DFT results

NaSr₉Fe₅Mo₅O₃₀ (I4̄)
functional: r²SCAN+U
conventional cell volume (100 atoms): 1234 Å³

CsCoSiO₄ (Pna2₁)
functional: r²SCAN+U
conventional cell volume (Z = 4): 476.6 Å³
volume per atom: 17.02 Å³

B₃P₂Sb (P4̄m2)
functional: r²SCAN
conventional cell volume: 163.7 Å³
number of formula units Z: 2

Ni₆SiS₂ (I4mm)
functional: PBE
conventional cell volume (18 atoms): 223.3 Å³

Pd
functional: r²SCAN
conventional cell volume (4 atoms): 59.88 Å³

BaCaGa₂Bi₂ (P2/m)
functional: PET-MAD-S 1.6 (machine-learned potential)
conventional cell volume: 188.5 Å³
number of formula units Z: 1
volume per atom: 31.42 Å³

LaAgO3 (R-3c)
functional: r²SCAN
conventional cell volume (hexagonal axes, Z = 6): 404.2 Å³
volume per atom: 13.47 Å³

ScAlO3 (R-3)
functional: WC
conventional cell volume (hexagonal axes, 30 atoms): 301.5 Å³

Sr2AgAuP2 (P-6m2)
functional: PBE
conventional cell volume: 142.6 Å³
number of atoms in the cell: 6
volume per atom: 23.77 Å³

Hg₃Zn₃Se₂S₂Te₂ (Cm)
functional: r²SCAN
conventional cell volume (24 atoms): 643.5 Å³
volume per atom: 26.81 Å³

CsNa₂TaS₄ (Ama2)
functional: r²SCAN+rVV10
conventional cell volume (Z = 4): 1092 Å³
volume per atom: 34.14 Å³

MgZnS₂ (P6₃mc)
functional: r²SCAN
conventional cell volume: 154.6 Å³
number of formula units Z: 2